Q: What does PBEsol give for CrFeAs₂ (space group P3̄m1, trigonal)?
A: The volume of the conventional unit cell (Z = 1) is 57.56 Å³.

Q: What does PBE give for Sc₃GaAl₄N₈ (space group R3̄m, rhombohedral)?
A: The volume of the conventional unit cell (hexagonal axes) is 469.9 Å³ and the number of formula units Z is 3.

Q: What does r2SCAN give for SnWO₃F₂ (space group P1, triclinic)?
A: The volume of the conventional unit cell (7 atoms) is 111.6 Å³.

Q: What does r2SCAN+U+rVV10 give for TiV(PO₄)₃ (space group R3̄, rhombohedral)?
A: The volume of the conventional unit cell (hexagonal axes, 102 atoms) is 1291 Å³.

Task: estimate the HISS+SOC result for Na2ZnGeTe4 (space group I-4).
Answer: volume of the conventional unit cell (16 atoms) 537.9 Å³ and volume per atom 33.62 Å³

Q: What does r2SCAN give for Fe₃Co₅ (space group P4/mmm, tetragonal)?
A: The volume of the conventional unit cell (8 atoms) is 90.40 Å³ and the volume per atom is 11.30 Å³.

Q: What does r2SCAN give for Mn3Sn (space group P63/mmc) (remark: doubtful)?
A: The volume of the conventional unit cell (Z = 2) is 131.9 Å³.

Q: What does r2SCAN give for TaRh2 (space group Cmmm)?
A: The volume of the conventional unit cell (12 atoms) is 178.7 Å³ and the volume per atom is 14.89 Å³.

Q: What does SCAN give for AlB2-type TaB₂ (space group P6/mmm, hexagonal)?
A: The volume of the conventional unit cell (3 atoms) is 27.09 Å³.

Task: estimate the r2SCAN+SOC result for Hf2ZrTiPd4Ge8 (space group I4mm).
Answer: volume of the conventional unit cell 537.2 Å³, number of atoms in the cell 32 and volume per atom 16.79 Å³

Q: What does r2SCAN+D3(BJ) give for SbSe₂ (space group P3̄m1, trigonal)?
A: The volume of the conventional unit cell is 79.12 Å³ and the number of atoms in the cell is 3.

Task: estimate the HSE06 result for HgMnTe (space group P4/nmm).
Answer: volume of the conventional unit cell 208.6 Å³ and number of formula units Z 2

Q: What does HSE06 give for ordered Hg₀.₅Cd₀.₅O (space group P4₁22, tetragonal)?
A: The volume of the conventional unit cell (16 atoms) is 296.5 Å³ and the volume per atom is 18.53 Å³.

Task: estimate the MACE-MPA-0 (machine-learned potential) result for Mn₆IrNi (space group P6̄m2, hexagonal).
Answer: volume of the conventional unit cell 92.35 Å³, number of formula units Z 1 and volume per atom 11.54 Å³

Q: What does PBEsol give for Tl₃Zn (space group Imm2, orthorhombic)?
A: The volume of the conventional unit cell (8 atoms) is 207.1 Å³.

Task: estimate the r2SCANh result for Hg₃CdSe₄ (space group Pmn2₁, orthorhombic).
Answer: volume of the conventional unit cell 466.4 Å³ and number of formula units Z 2

Task: estimate the r2SCAN+U result for Sr₈Y₃Cu₈BeNb₄O₃₂ (space group P1, triclinic).
Answer: volume of the conventional unit cell (56 atoms) 686.0 Å³ and volume per atom 12.25 Å³

Task: estimate the MACE-MPA-0 (machine-learned potential) result for SrCaHfRuO₆ (space group I4̄, tetragonal).
Answer: volume of the conventional unit cell (20 atoms) 257.6 Å³ and volume per atom 12.88 Å³

Q: What does r2SCAN give for Ce₄CuOS₆ (space group P6₃mc, hexagonal)?
A: The volume of the conventional unit cell (Z = 2) is 508.6 Å³ and the volume per atom is 21.19 Å³.

Task: estimate the SevenNet-l3i5 (machine-learned potential) result for HfNbTi₂O₈ (space group Cmmm, orthorhombic).
Answer: volume of the conventional unit cell 279.3 Å³ and number of atoms in the cell 24

Task: estimate the r2SCAN result for LaYRh₂Ga₂ (space group P3̄m1, trigonal).
Answer: volume of the conventional unit cell (Z = 1) 125.6 Å³

Task: estimate the r2SCAN result for CsGeI3 (space group R3m).
Answer: volume of the conventional unit cell (hexagonal axes) 668.4 Å³ and number of atoms in the cell 15

Task: estimate the LDA result for Zr2PtAl3 (space group Cmmm).
Answer: volume of the conventional unit cell 203.1 Å³, number of atoms in the cell 12 and volume per atom 16.93 Å³

Q: What does PBEsol give for Sc₄AsSe₄ (space group C2/m, monoclinic)?
A: The volume of the conventional unit cell (Z = 2) is 387.5 Å³.

Task: estimate the PBEsol result for PtAs₂ (space group Pa3̄, cubic).
Answer: volume of the conventional unit cell 214.6 Å³, number of formula units Z 4 and volume per atom 17.88 Å³

Task: estimate the r2SCAN result for AgAsO₃ (space group R3m, rhombohedral).
Answer: volume of the conventional unit cell (hexagonal axes, 15 atoms) 214.8 Å³ and volume per atom 14.32 Å³

Task: estimate the r2SCAN result for gamma-P3N5 (space group Imm2).
Answer: volume of the conventional unit cell (16 atoms) 149.9 Å³

Task: estimate the optPBE-vdW result for IrCuZnGa (space group I4̄m2, tetragonal).
Answer: volume of the conventional unit cell (8 atoms) 111.5 Å³

Task: estimate the HISS result for BaAu₂InS₄ (space group I222, orthorhombic).
Answer: volume of the conventional unit cell (16 atoms) 393.4 Å³ and volume per atom 24.58 Å³

Q: What does MACE-MPA-0 (machine-learned potential) give for RhCu₂In (space group Cmmm, orthorhombic)?
A: The volume of the conventional unit cell is 117.7 Å³, the number of atoms in the cell is 8 and the volume per atom is 14.71 Å³.

Q: What does HSEsol give for MnBr₂ (space group P3̄m1, trigonal)?
A: The volume of the conventional unit cell is 83.67 Å³ and the number of atoms in the cell is 3.

Q: What does r2SCAN give for Pd₂TiTl (space group Fm3̄m, cubic)?
A: The volume of the conventional unit cell is 269.3 Å³ and the number of formula units Z is 4.